Calculated properties

Formula & Space group & Theory & Remark & Result \\
\hline
Fe₃Mg₂Ge₄ & Fmmm, no. 69 & r²SCAN & - & energy above hull 153 meV/atom; cohesive energy 3.66 eV/atom; states at Fermi level 0.45 per eV per atom; unenhanced Sommerfeld coefficient 9.54 mJ/(mol K²); density 5.95 g/cm³ \\
In₂CaBa₂P₄ & C2/m, no. 12 & r²SCAN+rVV10 & - & isochoric heat capacity (50 K) 77.4 J/(mol K); isochoric heat capacity (100 K) 144.9 J/(mol K); isochoric heat capacity (200 K) 196.2 J/(mol K); isochoric heat capacity (298 K) 210.6 J/(mol K); isochoric heat capacity (600 K) 220.5 J/(mol K); isochoric heat capacity (1000 K) 223.2 J/(mol K) \\
InRh₃Mg₃ & R3̄m, no. 166 & r²SCAN & - & energy above hull 8 meV/atom; cohesive energy 3.93 eV/atom; states at Fermi level 0.29 per eV per atom; unenhanced Sommerfeld coefficient 4.76 mJ/(mol K²); density 6.87 g/cm³ \\
BiPd₈As₂ & P1̄, no. 2 & r²SCAN & - & energy above hull 0.0 meV/atom; cohesive energy 4.06 eV/atom; states at Fermi level 0.32 per eV per atom; unenhanced Sommerfeld coefficient 8.2 mJ/(mol K²); density 11.26 g/cm³; formation energy with spin-orbit coupling -0.322 eV/atom \\
RuMo₃V₃ & P2₁/m, no. 11 & r²SCAN & - & energy above hull 52 meV/atom; cohesive energy 5.50 eV/atom; states at Fermi level 0.53 per eV per atom; unenhanced Sommerfeld coefficient 8.75 mJ/(mol K²); density 9.01 g/cm³ \\
amorphous In₂₀.₉Al₁₁.₉Ga₄.₃Si₂.₄O₆₀.₅ & - & r²SCAN+rVV10 & a learned potential made the glass & vibrational entropy at 300 K 2.29 k_B per atom; zero-point energy 73.3 meV/atom \\
Ga₂V₂Nb & C2/m, no. 12 & PBEsol+DMFT & - & electronic heat capacity coefficient γ 7.270 mJ/(mol K²) \\
FeBr2·4H2O & P21/c & r²SCAN+U+rVV10 & - & isochoric heat capacity (50 K) 63 J/(mol K); isochoric heat capacity (100 K) 118 J/(mol K); isochoric heat capacity (200 K) 184 J/(mol K); isochoric heat capacity (298 K) 222 J/(mol K); isochoric heat capacity (600 K) 270 J/(mol K); isochoric heat capacity (1000 K) 300 J/(mol K) \\
InCo₂Y₂ & P4/mbm, no. 127 & PBEsol+DMFT & - & electronic heat capacity coefficient γ 17.230 mJ/(mol K²) \\
spinel CdEr₂S₄ & - & r²SCAN & - & vibrational entropy (50 K) 30.8 J/(mol K); vibrational entropy (100 K) 83.3 J/(mol K); vibrational entropy (200 K) 172.2 J/(mol K); vibrational entropy (298 K) 234.5 J/(mol K); vibrational entropy (600 K) 352.1 J/(mol K); vibrational entropy (1000 K) 440.3 J/(mol K) \\
TiWTa₂ & F4̄3m, no. 216 & r²SCAN & - & lowest optical phonon at the zone centre (negative if imaginary) 109.7 cm⁻¹; mean linear thermal expansion coefficient at 300 K 7.027 10⁻⁶/K; mean Grüneisen parameter at 300 K 1.762; heat capacity at constant pressure at 300 K 100.60 J/(mol K); entropy at 298.15 K 155.00 J/(mol K) \\
Au₂Nb₂Ta₃Hf & I4mm, no. 107 & PBEsol+DMFT & - & electronic heat capacity coefficient γ 16.544 mJ/(mol K²) \\